At the r2SCAN meta-GGA level, Nb₃PdC (Cmcm) shows a C_abs/V of a small sphere in water (400–700 nm) of 14 μm²/μm³ and a C_abs/V of a small sphere in water (700–1350 nm) of 4.1 μm²/μm³. According to r2SCAN meta-GGA, Sr₃Au₂Sn₃ (Cmcm) has a C_abs/V of a small sphere in water (400–700 nm) of 16 μm²/μm³ and a C_abs/V of a small sphere in water (700–1350 nm) of 6.3 μm²/μm³.